formula & space group & method & ΔE_f [eV atom⁻¹] \\
\hline
FeZrTaO6 & P42nm & r²SCAN+U & -3.0 \\
AlGa3S4Te2 & Cm & DFT-PBEsol & -0.6 \\